First-principles data

α-quartz SiO$_{2}$ [#154], $\mathrm{Zr_{Si}}$–$\mathrm{B_{Si}}$ complex by hybrid DFT (HSE06) -> total spin moment for q = 0 1 μ_B, total spin moment for q = -1 0 μ_B